Calculated properties

Task: estimate the PBEsol result for Sb dissolved in Ag at 370°C under −1.5 GPa (remark: positive pressure is hydrostatic tension).
Answer: solute relaxation volume Ω<sub>rel</sub> 6.74 Å3 and attempt frequency Γ<sub>0</sub> 2.10 THz